Co4PdPt3 [C2/m] was studied in r2SCAN, where its formation energy per atom equals -0.06 eV per atom.
AsNaTe2 [R3m, #160] was studied in PBEsol+D3(BJ), where its formation energy per atom equals -0.35 eV per atom.
Within r2SCAN, Ti6Pd5Pt [Cmmm] is found to have a formation energy per atom of -0.62 eV per atom.
Within r2SCAN, Nb2O7PrRb [Imma, #74] is found to have a formation energy per atom of -3.06 eV per atom.